Calculated properties

crystal  symmetry  method  remark  result
NaH2PO4·2H2O  P212121  r2SCAN  signs depend on the cell's orientation  d14 (SHG) 0.18 pm/V
AgGeBO₄  I4̄  r2SCAN  signs depend on the cell's orientation  d31 (SHG) 2.31 pm/V; d14 (SHG) -0.85 pm/V
RbSbB₂O₆  Pmn2₁  r2SCAN  signs depend on the cell's orientation  d31 (SHG) 1.38 pm/V; d32 (SHG) 0.53 pm/V; d33 (SHG) -0.26 pm/V
scandium zirconate  P1  r2SCAN  signs depend on the cell's orientation  d12 (SHG) 0.05 pm/V; d33 (SHG) -0.04 pm/V; d14 (SHG) 0.04 pm/V; d32 (SHG) 0.02 pm/V
Ag2CdSiS4  I-42m  r2SCAN  signs depend on the cell's orientation  d14 (SHG) -6.96 pm/V
Li₂CaHfF₈  I4̄  r2SCAN  signs depend on the cell's orientation  d31 (SHG) -0.16 pm/V; d14 (SHG) -0.06 pm/V
AgGaSiS₄  I4̄  r2SCAN  signs depend on the cell's orientation  d31 (SHG) 14.3 pm/V; d14 (SHG) -13.2 pm/V
niobium oxide dibromide  C2  r2SCAN  signs depend on the cell's orientation  d22 (SHG) 25.5 pm/V; d23 (SHG) -3.72 pm/V; d14 (SHG) 1.56 pm/V; d16 (SHG) -1.32 pm/V
NaI₃O₈  P4̄  r2SCAN  signs depend on the cell's orientation  d14 (SHG) 5.74 pm/V; d31 (SHG) 3.59 pm/V